At the GGA-PBEsol level, indium scandium nitride (InScN2) (space group No. 156) shows a unit cell volume of 59.13 Å³ and a number of formula units Z of 1. According to PBE+D3, GaAs (gallium arsenide) (space group No. 166) has a unit-cell volume (hexagonal axes) of 285.6 Å³ and a number of atoms in the cell of 12. According to GGA-PBEsol, cerium yttrium nickel boride (CeYNi6B4) (space group No. 191) has a volume of the unit cell (Z = 1) of 131.9 Å³ and a volume per atom of 10.99 Å³. At the r²SCAN level, Mg2Cd3Se3Te2 (space group No. 160) shows a unit cell volume (hexagonal axes) of 911.8 Å³ and a number of formula units Z of 3.